crystal  space group  functional  result
cubic MgS(100)/cubic AlP(100) heterojunction  -  r²SCAN+rVV10 with HSE06 band edges  valence offset (film less substrate) -1.31 eV; conduction offset (film less substrate) 0.26 eV
ScAsO4  Cmmm  PBEsol  energy of formation -2.21 eV/atom
YSc2Ni3  #123  r2SCAN  energy of formation -0.40 eV/atom
Ba2AgIn3Sn4  #115  r2SCAN  energy of formation -0.43 eV/atom